{"compound": "La2SeSF2", "space_group": "#99", "method": "r²SCAN", "rms displacement at 298 K (F, c) [Å]": 0.096, "rms displacement at 298 K (F, perpendicular to c) [Å]": 0.102}
{"compound": "Sr2HfMoO6", "space_group": "P21/c", "method": "r2SCAN+U", "rms displacement at 298 K (Mo, a) [Å]": 0.052, "rms displacement at 298 K (Mo, b) [Å]": 0.052, "rms displacement at 298 K (Mo, c) [Å]": 0.053, "rms displacement at 298 K (O, a) [Å]": 0.084, "rms displacement at 298 K (O, b) [Å]": 0.090, "rms displacement at 298 K (O, c) [Å]": 0.086}
{"compound": "AlIn2P3", "space_group": "#119", "method": "r²SCAN", "rms displacement at 298 K (In, c) [Å]": 0.095, "rms displacement at 298 K (In, perpendicular to c) [Å]": 0.096, "rms displacement at 298 K (Al, c) [Å]": 0.090, "rms displacement at 298 K (Al, perpendicular to c) [Å]": 0.089, "rms displacement at 298 K (P, c) [Å]": 0.088, "rms displacement at 298 K (P, perpendicular to c) [Å]": 0.088}
{"compound": "SrB2O4", "space_group": "#14", "method": "r²SCAN", "rms displacement at 298 K (Sr, a) [Å]": 0.074, "rms displacement at 298 K (Sr, b) [Å]": 0.081, "rms displacement at 298 K (Sr, c) [Å]": 0.076, "rms displacement at 298 K (B, a) [Å]": 0.070, "rms displacement at 298 K (B, b) [Å]": 0.063, "rms displacement at 298 K (B, c) [Å]": 0.063}
{"compound": "AlSr3P3", "space_group": "#62", "method": "r2SCAN+rVV10", "rms displacement at 298 K (P, a) [Å]": 0.096, "rms displacement at 298 K (P, b) [Å]": 0.089, "rms displacement at 298 K (P, c) [Å]": 0.093}
{"compound": "GeVO4", "space_group": "#65", "method": "r2SCAN+U", "rms displacement at 298 K (O, a) [Å]": 0.065, "rms displacement at 298 K (O, b) [Å]": 0.067, "rms displacement at 298 K (O, c) [Å]": 0.058}
{"compound": "V2Cu2BaO8", "space_group": "#122", "method": "r²SCAN", "rms displacement at 298 K (O, c) [Å]": 0.093, "rms displacement at 298 K (O, perpendicular to c) [Å]": 0.101}
{"compound": "ilmenite SnZnO3", "method": "r²SCAN", "rms displacement at 298 K (Zn, c) [Å]": 0.092, "rms displacement at 298 K (Zn, perpendicular to c) [Å]": 0.079, "rms displacement at 298 K (Sn, c) [Å]": 0.073, "rms displacement at 298 K (Sn, perpendicular to c) [Å]": 0.060, "rms displacement at 298 K (O, c) [Å]": 0.085, "rms displacement at 298 K (O, perpendicular to c) [Å]": 0.075}
{"compound": "VCrO5", "space_group": "#62", "method": "r2SCAN+U", "rms displacement at 298 K (Cr, a) [Å]": 0.084, "rms displacement at 298 K (Cr, b) [Å]": 0.074, "rms displacement at 298 K (Cr, c) [Å]": 0.081, "rms displacement at 298 K (V, a) [Å]": 0.075, "rms displacement at 298 K (V, b) [Å]": 0.078, "rms displacement at 298 K (V, c) [Å]": 0.091}
{"compound": "Ca2In2S5", "space_group": "P-3m1", "method": "r2SCAN+rVV10", "rms displacement at 298 K (Ca, c) [Å]": 0.111, "rms displacement at 298 K (Ca, perpendicular to c) [Å]": 0.101, "rms displacement at 298 K (In, c) [Å]": 0.117, "rms displacement at 298 K (In, perpendicular to c) [Å]": 0.110, "rms displacement at 298 K (S, c) [Å]": 0.112, "rms displacement at 298 K (S, perpendicular to c) [Å]": 0.108}
{"compound": "Ni3Mg2O8", "space_group": "#12", "method": "r2SCAN+U", "rms displacement at 298 K (O, a) [Å]": 0.072, "rms displacement at 298 K (O, b) [Å]": 0.068, "rms displacement at 298 K (O, c) [Å]": 0.072}
{"compound": "Ti2PtBa4O10", "space_group": "#64", "method": "r²SCAN", "rms displacement at 298 K (Ba, a) [Å]": 0.083, "rms displacement at 298 K (Ba, b) [Å]": 0.080, "rms displacement at 298 K (Ba, c) [Å]": 0.103, "rms displacement at 298 K (Pt, a) [Å]": 0.061, "rms displacement at 298 K (Pt, b) [Å]": 0.068, "rms displacement at 298 K (Pt, c) [Å]": 0.060}
{"compound": "AuYSe2", "space_group": "#31", "method": "r2SCAN+rVV10", "rms displacement at 298 K (Y, a) [Å]": 0.102, "rms displacement at 298 K (Y, b) [Å]": 0.122, "rms displacement at 298 K (Y, c) [Å]": 0.129, "rms displacement at 298 K (Au, a) [Å]": 0.195, "rms displacement at 298 K (Au, b) [Å]": 0.161, "rms displacement at 298 K (Au, c) [Å]": 0.151}
{"compound": "CoGd7I12", "space_group": "#1", "method": "r2SCAN+rVV10", "rms displacement at 298 K (Gd, a) [Å]": 0.112, "rms displacement at 298 K (Gd, b) [Å]": 0.112, "rms displacement at 298 K (Gd, c) [Å]": 0.110, "rms displacement at 298 K (Co, a) [Å]": 0.095, "rms displacement at 298 K (Co, b) [Å]": 0.094, "rms displacement at 298 K (Co, c) [Å]": 0.093}
{"compound": "YBiO4", "space_group": "C2/c", "method": "r²SCAN", "rms displacement at 298 K (O, a) [Å]": 0.084, "rms displacement at 298 K (O, b) [Å]": 0.081, "rms displacement at 298 K (O, c) [Å]": 0.088}
{"compound": "MoTiZrO6", "space_group": "#7", "method": "r2SCAN+U", "rms displacement at 298 K (Zr, a) [Å]": 0.072, "rms displacement at 298 K (Zr, b) [Å]": 0.072, "rms displacement at 298 K (Zr, c) [Å]": 0.063, "rms displacement at 298 K (Ti, a) [Å]": 0.070, "rms displacement at 298 K (Ti, b) [Å]": 0.070, "rms displacement at 298 K (Ti, c) [Å]": 0.064}